Simulation summary

LiMnPo2 [Pnnm], double counting: fixed, kelvin: 600 | PBEsol+DMFT at 600 K with a fixed double counting | magnetic-ion contribution to the states at the poorer edge of the DMFT gap (0 if there is no gap or a wide band sets it): 0.00 %
MgFeAl2 [Cmcm], double counting: fixed, bands: pbesol, kelvin: 600 | PBEsol+DMFT at 600 K with a fixed double counting | magnetic-ion contribution to the states at the poorer edge of the DMFT gap (0 if there is no gap or a wide band sets it): 0.00 %
Nb8Mn12Be3Al [P2/m], double counting: fixed, bands: pbesol, kelvin: 600 | PBEsol+DMFT at 600 K with a fixed double counting | magnetic-ion contribution to the states at the poorer edge of the DMFT gap (0 if there is no gap or a wide band sets it): 0.00 %
Fe2AlC [R-3m], double counting: fixed, bands: r2scan, kelvin: 600 | r2SCAN+DMFT at 600 K with a fixed double counting | magnetic-ion contribution to the states at the poorer edge of the DMFT gap (0 if there is no gap or a wide band sets it): 0.00 %
Mn2CrSbO6 [R3], double counting: following, bands: pbesol, kelvin: 600 | PBEsol+DMFT at 600 K | magnetic-ion contribution to the states at the poorer edge of the DMFT gap (0 if there is no gap or a wide band sets it): 0.00 %
MgPd6Ga8 [R-3] | PBEsol+DMFT at 600 K with a fixed double counting | magnetic-ion contribution to the states at the poorer edge of the DMFT gap (0 if there is no gap or a wide band sets it): 0.00 %
TiV2C2 [Immm] | r2SCAN+DMFT at 600 K with a fixed double counting | magnetic-ion contribution to the states at the poorer edge of the DMFT gap (0 if there is no gap or a wide band sets it): 0.00 %
Na2Mn3O7 [P-1] | PBEsol+DMFT at 600 K | magnetic-ion contribution to the states at the poorer edge of the DMFT gap (0 if there is no gap or a wide band sets it): 51 %
Co3Pt [Pm-3m], j: 1.25, double counting: fixed, bands: r2scan, kelvin: 600 | r2SCAN+DMFT at 600 K with J = 1.25 eV and a fixed double counting | magnetic-ion contribution to the states at the poorer edge of the DMFT gap (0 if there is no gap or a wide band sets it): 0.00 %
Zr4MnBi2 [I4/mcm], u: 5.3, double counting: fixed, bands: pbesol, kelvin: 600 | PBEsol+DMFT at 600 K with U = 5.3 eV and a fixed double counting | magnetic-ion contribution to the states at the poorer edge of the DMFT gap (0 if there is no gap or a wide band sets it): 0.00 %
Sr5Ti5O13 [P-1] | r2SCAN+DMFT at 600 K | magnetic-ion contribution to the states at the poorer edge of the DMFT gap (0 if there is no gap or a wide band sets it): 0.00 %
Li2FeSiO4 (lithium iron silicate) [P21/c] | PBEsol+DMFT at 600 K | magnetic-ion contribution to the states at the poorer edge of the DMFT gap (0 if there is no gap or a wide band sets it): 0.00 %